* hexagonal Cu-Zn compound CuZn₃ (space group No. 194): DFT-r2SCAN average volume per atom 13 Å³ per atom
* orthorhombic ytterbium magnesium silicide YbMgSi (space group No. 62): DFT-r2SCAN average volume per atom 22 Å³ per atom
* Mn5FeIr3Pt (space group I41md): DFT-r2SCAN average volume per atom 14 Å³ per atom
* 1T-tin(IV) sulfide, -1.5% uniaxial strain along [1-100]: SevenNet-l3i5+D3(BJ) (machine-learned potential) average volume per atom 22 Å³ per atom